r2SCAN run on tetragonal Ag2CdSe4Si (I-42m, No. 121) finished: cell volume V = 410.9 Å³, number of atoms in the cell = 16
r2SCAN run on Sr7Ga4TiTa4O24 (P1) finished: cell volume V (40 atoms) = 492.8 Å³, volume per atom = 12.32 Å³